Compound	Space group	System	Theory	Conduction band minimum below the vacuum level [eV]
(101) CuPS3 surface	P4_2/mnm	top layer S, then Cu, from the bulk band edges	r2SCAN meta-GGA	4.01